r²SCAN+rVV10 predicts that HfCuSi (P63/mmc) has a unit cell volume (6 atoms) of 90.69 Å³.
r²SCAN+rVV10 predicts that Y2SnS4 (C2/m) has a unit cell volume (Z = 2) of 365.8 Å³.
DFT-r2SCAN gives AlInN2 (P2/m) a cell volume of 126.4 Å³ and a number of formula units Z of 3.
DFT (LDA) predicts that TlSb₂O₆ (P3̄1m) has a volume of the unit cell of 122.5 Å³ and a number of formula units Z of 1.